{"formula": "LaCoHf2N4", "sg": "Cmcm", "xc": "r2SCAN meta-GGA", "energy above the convex hull [meV atom⁻¹]": 41, "cohesive energy Ec [eV atom⁻¹]": 6.58, "DOS at the Fermi level [per eV per atom]": 0.23, "band-structure Sommerfeld coefficient γ_band [mJ/(mol K²)]": 4.32, "density [g/cm³]": 10.07, "formation energy per atom including spin-orbit coupling [eV atom⁻¹]": -1.509}
{"formula": "monoclinic SrCoF5 (strontium cobalt fluoride)", "sg": "C2/c, no. 15", "xc": "r2SCAN+U", "vibrational entropy at 50 K [J/(mol K)]": 21.0, "vibrational entropy at 100 K [J/(mol K)]": 60.9, "vibrational entropy at 200 K [J/(mol K)]": 135.1, "vibrational entropy at 298 K [J/(mol K)]": 191.1, "vibrational entropy at 600 K [J/(mol K)]": 303.1, "vibrational entropy at 1000 K [J/(mol K)]": 389.9}
{"formula": "tetragonal ordered Sr0.5Ca0.5CuO2", "sg": "I4/mmm, no. 139", "xc": "PBEsol+DMFT", "Sommerfeld coefficient [mJ/(mol K²)]": 3.428}
{"formula": "Si-Al-O-N glass (cation ratio Si:Al = 95:5, N/(N+O) = 0.44)", "xc": "r2SCAN+rVV10", "remark": "a learned potential made the glass", "vibrational entropy S_vib at room temperature [k_B per atom]": 1.42, "ZPVE [meV atom⁻¹]": 107}
{"formula": "Sc12Co6Ga", "sg": "Im-3", "xc": "r2SCAN meta-GGA", "energy above the convex hull [meV atom⁻¹]": 63, "cohesive energy Ec [eV atom⁻¹]": 4.40, "DOS at the Fermi level [per eV per atom]": 0.65, "band-structure Sommerfeld coefficient γ_band [mJ/(mol K²)]": 28.9, "density [g/cm³]": 4.49}
{"formula": "Co", "sg": "Fm-3m", "xc": "r2SCAN, quasi-harmonic to first order, at constant pressure, with the electrons' part, if any", "constant-pressure heat capacity Cp at room temperature computed with the r2SCAN functional [J/(mol K)]": 23.6, "measured": "Co (hcp, P63/mmc): heat capacity 24.8 J/(mol K)"}
{"formula": "cubic KNaSe (potassium sodium selenide)", "sg": "F-43m, no. 216", "xc": "PET-OMAD-S (machine-learned potential)", "linear CTE α_avg (300 K) [ppm/°C]": 34.82, "average Grüneisen parameter at room temperature": 1.674, "constant-pressure heat capacity at room temperature [J/(mol K)]": 76.62, "S at 298.15 K [J/(mol K)]": 127.77}
{"formula": "Ta4ReWCr2", "sg": "Pmm2", "xc": "PBEsol+DMFT", "Sommerfeld coefficient [mJ/(mol K²)]": 14.104}
{"formula": "IrCoGa2", "sg": "P4/mmm", "xc": "PBEsol+DMFT", "Sommerfeld coefficient [mJ/(mol K²)]": 6.020}
{"formula": "cubic intermetallic YZrRu2", "sg": "Fm-3m, no. 225", "xc": "r2SCAN meta-GGA", "energy above the convex hull [meV atom⁻¹]": 40, "cohesive energy Ec [eV atom⁻¹]": 6.11, "DOS at the Fermi level [per eV per atom]": 0.40, "band-structure Sommerfeld coefficient γ_band [mJ/(mol K²)]": 3.80, "density [g/cm³]": 8.67}
{"formula": "orthorhombic V2WSi6 (vanadium tungsten silicide)", "sg": "C222, no. 21", "xc": "PBEsol+DMFT", "Sommerfeld coefficient [mJ/(mol K²)]": 12.456}
{"formula": "monoclinic BiCu6S6 (bismuth copper sulfide)", "sg": "Cm, no. 8", "xc": "r2SCAN meta-GGA", "energy above the convex hull [meV atom⁻¹]": 56, "cohesive energy Ec [eV atom⁻¹]": 3.58, "DOS at the Fermi level [per eV per atom]": 0.59, "band-structure Sommerfeld coefficient γ_band [mJ/(mol K²)]": 17.9, "density [g/cm³]": 5.41, "formation energy per atom including spin-orbit coupling [eV atom⁻¹]": -0.222}
{"formula": "Ti–Mg–Cu–N glass (28 at.% Ti, 23 at.% Mg, 21 at.% Cu and 28 at.% N)", "xc": "r2SCAN meta-GGA", "remark": "a learned potential made the glass; the alloy has partly unmixed; some cells are partly ordered", "vibrational entropy S_vib at room temperature [k_B per atom]": 2.87, "ZPVE [meV atom⁻¹]": 54.2}
{"formula": "Ca2YMgSe4", "sg": "P2/m", "xc": "r2SCAN meta-GGA", "energy above the convex hull [meV atom⁻¹]": 63, "cohesive energy Ec [eV atom⁻¹]": 4.50, "DOS at the Fermi level [per eV per atom]": 0.26, "band-structure Sommerfeld coefficient γ_band [mJ/(mol K²)]": 4.96, "density [g/cm³]": 4.39}
{"formula": "L12 trititanium aluminide (Ti3Al)", "sg": "Pm-3m, no. 221", "xc": "PET-OMAD-S (machine-learned potential)", "lowest optical-branch frequency at the BZ center (negative for an imaginary mode) [cm-1]": 208.0, "linear CTE α_avg (300 K) [ppm/°C]": 9.717, "average Grüneisen parameter at room temperature": 1.278, "constant-pressure heat capacity at room temperature [J/(mol K)]": 92.80, "S at 298.15 K [J/(mol K)]": 113.08, "measured": "Ti3Al (D0_19, P63/mmc): linear thermal expansion coefficient 12 10⁻⁶/K"}
{"formula": "tetragonal Hf3Si2 (hafnium silicide)", "sg": "P4/mbm, no. 127", "xc": "r2SCAN meta-GGA", "energy above the convex hull [meV atom⁻¹]": 0.0, "cohesive energy Ec [eV atom⁻¹]": 6.53, "DOS at the Fermi level [per eV per atom]": 0.64, "band-structure Sommerfeld coefficient γ_band [mJ/(mol K²)]": 7.50, "density [g/cm³]": 10.96, "formation energy per atom including spin-orbit coupling [eV atom⁻¹]": -0.846, "measured": "density 10.92 g/cm³ (U3Si2 type)"}
{"formula": "tetragonal intermetallic CaRh2Al2", "sg": "P4/mbm, no. 127", "xc": "r2SCAN meta-GGA", "energy above the convex hull [meV atom⁻¹]": 88, "cohesive energy Ec [eV atom⁻¹]": 4.87, "DOS at the Fermi level [per eV per atom]": 0.27, "band-structure Sommerfeld coefficient γ_band [mJ/(mol K²)]": 3.20, "density [g/cm³]": 6.18}
{"formula": "cubic intermetallic ScPdAuAl", "sg": "F-43m, no. 216", "xc": "r2SCAN meta-GGA", "energy above the convex hull [meV atom⁻¹]": 60, "cohesive energy Ec [eV atom⁻¹]": 4.63, "DOS at the Fermi level [per eV per atom]": 0.46, "band-structure Sommerfeld coefficient γ_band [mJ/(mol K²)]": 4.28, "density [g/cm³]": 9.31, "formation energy per atom including spin-orbit coupling [eV atom⁻¹]": -0.856}
{"formula": "orthorhombic intermetallic Mg2Zn3Ga4", "sg": "Fmmm, no. 69", "xc": "r2SCAN meta-GGA", "energy above the convex hull [meV atom⁻¹]": 83, "cohesive energy Ec [eV atom⁻¹]": 2.16, "DOS at the Fermi level [per eV per atom]": 0.31, "band-structure Sommerfeld coefficient γ_band [mJ/(mol K²)]": 6.48, "density [g/cm³]": 5.66}
{"formula": "orthorhombic Ga2STe2", "sg": "Imm2, no. 44", "xc": "PET-OMAD-S (machine-learned potential)", "lowest optical-branch frequency at the BZ center (negative for an imaginary mode) [cm-1]": 60.33, "linear CTE α_avg (300 K) [ppm/°C]": 12.82, "average Grüneisen parameter at room temperature": 0.605, "constant-pressure heat capacity at room temperature [J/(mol K)]": 118.65, "S at 298.15 K [J/(mol K)]": 196.05}
{"formula": "Ba13Ca2", "sg": "P-1", "xc": "r2SCAN meta-GGA", "cohesive energy Ec [eV atom⁻¹]": 2.05, "DOS at the Fermi level [per eV per atom]": 0.94, "band-structure Sommerfeld coefficient γ_band [mJ/(mol K²)]": 33.3, "density [g/cm³]": 3.27}
{"formula": "cubic intermetallic TiRhZnIn", "sg": "F-43m, no. 216", "xc": "r2SCAN meta-GGA", "energy above the convex hull [meV atom⁻¹]": 101, "cohesive energy Ec [eV atom⁻¹]": 3.94, "DOS at the Fermi level [per eV per atom]": 0.31, "band-structure Sommerfeld coefficient γ_band [mJ/(mol K²)]": 2.96, "density [g/cm³]": 8.69}
{"formula": "cubic intermetallic MgMoFe4", "sg": "F-43m, no. 216", "xc": "r2SCAN meta-GGA", "energy above the convex hull [meV atom⁻¹]": 178, "cohesive energy Ec [eV atom⁻¹]": 4.16, "DOS at the Fermi level [per eV per atom]": 0.56, "band-structure Sommerfeld coefficient γ_band [mJ/(mol K²)]": 7.98, "density [g/cm³]": 7.17}
{"formula": "Co3N", "sg": "P6322", "xc": "PBEsol+DMFT", "Sommerfeld coefficient [mJ/(mol K²)]": 41.64}